DFT results

We ran r2SCAN on Pd4Rh [I4/m] and found that its ΔEf is 0.04 eV atom⁻¹. We ran r2SCAN on La12Ni6Te [Im-3] and found that its unscreened intraband plasma energy is 1.66 eV, its lowest bulk plasmon energy is 10.46 eV, its plasmonic quality factor −ε1/ε2 at 633 nm is 0.17, its fraction of incident sunlight absorbed by an opaque specimen is 40 %, its visible light transmittance of a 10 nm film is 29 % and its mean imaginary dielectric constant ε₂ due to interband transitions at wavelengths of 800 to 2500 nm is 43. We ran r2SCAN on BiNi2Sc2 [P4/mbm] and found that its volume per atom is 17.6 Å³ per atom. We ran r2SCAN+rVV10 on AsCaMgSbSr [Cmc2_1] (temperature: 300 K) and found that its third-order force as a percentage of the second-order force for classical thermal displacements is 18, its percentage share of four-phonon interactions in the scattering of heat-conducting phonons is 8 and its Wigner coherence term as a percentage of total κL is 4.